Simulation summary

formula; space group; system; functional; remark; result
PbZrO3 (lead zirconium oxide); Pbam, no. 55; lead-on-zirconium antisite defect; r2SCAN with HSE06 band edges; -; emission FWHM at 300 K for electron capture in charge state -1 0.65 eV
intermetallic FeNiRhCu; F-43m, no. 216; -; r2SCAN + spin-orbit coupling; -; "Fe orbital magnetic moment (spin quantization axis along a) 0.048 μB; Ni orbital magnetic moment (spin quantization axis along a) 0.038 μB; Rh orbital magnetic moment (spin quantization axis along a) 0.021 μB"
intermetallic V2MnFe; P4/mmm, no. 123; -; r2SCAN meta-GGA; -; K0 111 GPa
PtLi2Cu4; I4/mmm; -; HSE06 hybrid DFT; -; density of states within about 0.2 eV of the Fermi energy 0.236 states/eV per atom
CrAsO4; I41md, no. 109; -; r2SCAN+U shifted to the HSE06 gap; -; "n∞ 2.14; optical permittivity ε_opt 4.58; real part of the complex refractive index at 589 nm 2.20; long-wavelength birefringence 0.162; birefringence at a wavelength of 589 nm 0.173; threshold energy for direct absorption of 1 per micrometer 3.23 eV"
Zn4In2O7; P63/mmc; -; r2SCAN meta-GGA; -; atomic volume 12.6 Å^3/atom
MgIn2SnAs4 (magnesium indium tin arsenide); I-42m, no. 121; vacancy on the indium sublattice; r2SCAN+rVV10 with HSE06 band edges; further charges may be stable; "unpaired electron count at charge +1 0.00; unpaired electron count at charge 0 1; unpaired electron count at charge -3 0.00"
Bi3(O2)(PO4)3; C2, no. 5; -; r2SCAN meta-GGA; -; effective mass of electrons along the crystallographic c axis 34 m0
LaPd3PtB (lanthanum palladium platinum boride); P6/mmm, no. 191; -; r2SCAN meta-GGA; -; "closest Pd–B contact distance 2.18 Å; closest Pd–Pt contact distance 2.80 Å; closest La–Pd contact distance 3.12 Å; closest La–Pt contact distance 3.16 Å"
ordered Hf0.25Ti0.75O2; P-1, no. 2; substitutional chlorine impurity at the oxygen site, 2i site at (0.42, 0.63, 0.65); r2SCAN with HSE06 band edges; further charges may be stable; "unpaired electron count at charge +1 0.00; unpaired electron count at charge 0 1"
ScNi5Al4; P4/mmm; -; r2SCAN+rVV10; -; density of states within about 0.2 eV of the Fermi energy 0.489 states/eV per atom
TlBi2InO6 (thallium bismuth indium oxide); R3, no. 146; -; r2SCAN meta-GGA; -; "energy above the convex hull 35 meV per atom; cohesive energy (E_coh) 3.87 eV per atom; crystallographic density Dx 9.20 g cm⁻³; formation energy with SOC -1.164 eV per atom"